Simulation summary

C10H4Fe2O7S in P-1 | HSE06 hybrid DFT | calculated bandgap: 3.67 eV
InGaAs (11.1% In) in #216, configurationally random alloy | r²SCAN+rVV10 | average In–As nearest-neighbor distance: 2.59 Å | average Ga–As nearest-neighbor distance: 2.45 Å
NiCo3Te8 in #10 | r2SCAN meta-GGA | max. atomic moment: 1.10 Bohr magnetons | magnetization: 0.07 T | modulus of the electron spin polarization P(EF): 32 %
C10H10N2O3 in P-1 | r²SCAN+rVV10 | H–O nearest-neighbor distance: 0.98 Å | H–N nearest-neighbor distance: 1.02 Å | C–H nearest-neighbor distance: 1.08 Å | C–O nearest-neighbor distance: 1.25 Å | C–N nearest-neighbor distance: 1.33 Å | smallest carbon–carbon separation d_min: 1.37 Å
Ba2(C2O4)2·7H2O in #15 | r²SCAN+rVV10 | bulk elastic modulus: 41 GPa
CeNpN3 in Pnma | r2SCAN meta-GGA | Ce local moment: 0.75 Bohr magnetons | Np local moment: 1.20 Bohr magnetons
CaCu2SnS4 in #121 | r2SCAN meta-GGA (remark: signs depend on the cell's orientation) | d14 coefficient for second-harmonic generation: -27.0 pm/V
barium metavanadate in #21 | r2SCAN meta-GGA (remark: has imaginary modes) | maximum imaginary frequency in the phonon spectrum (given as negative): -26 cm⁻¹ | high-frequency edge of the phonon DOS: 1031 cm⁻¹ | zone-center wavenumber νLO of the highest longitudinal mode: 1031 cm⁻¹
FeNi3P2 in Ibam | r2SCAN meta-GGA | V/N: 11.1 Å³/atom
NiGa2O4 in R3m | r²SCAN+U | shear modulus μ: 70.7 GPa | modulus of elasticity in tension: 190 GPa | Poisson ratio (ν): 0.34 | density: 6.08 g/cc | bulk modulus −V(∂P/∂V): 200 GPa | universal anisotropy index A^U: 1.4
K3La2BiTe6 in #12 | r²SCAN+rVV10 | magnitude of the Bi quadrupole coupling constant: 81.6 MHz | highest zero-field quadrupole resonance frequency of the Bi nuclei: 13.6 MHz
LiSrSb in #62 | r²SCAN+rVV10 shifted to the HSE06 gap | calculated absorption edge offset above Eg: 0.58 eV | direct optical absorption onset E_onset at 10 μm⁻¹: 2.42 eV | direct absorption coefficient at 589 nm: 4.5 per μm | η_max of an ideal 0.5 μm thick solar cell (direct transitions only): 19.0 %
YSbV2O8 in P2 | HSE06 hybrid DFT | calculated bandgap: 3.50 eV
CrVMoO7 in #2 | r²SCAN+U shifted to the HSE06 gap | refractive index extrapolated to infinite wavelength: 2.10 | ε_inf: 4.43 | index of refraction at 589 nm: 2.18 | long-wavelength birefringence: 0.119 | birefringence at a wavelength of 589 nm: 0.130 | Abbe value: 19
Cs2Bi2O5 in P1, -1.5% uniaxial strain along [100] | DFT (PBEsol) | lattice parameter a: 5.802 Å | unit-cell edge length b: 6.689 Å | lattice parameter c: 6.953 Å | density: 6.059 g/cc | ⟨dNN⟩: 2.275 Å | shortest bond length from Cs to its first coordination sphere: 2.879 Å
CsC3ON3 in #14 | r2SCAN meta-GGA | wavenumber of the most intense infrared band: 1225 cm⁻¹ | integrated IR intensity (strongest peak): 505 km/mol | ΣI_IR: 1839 km/mol | highest infrared-active longitudinal optical mode frequency: 2272 cm⁻¹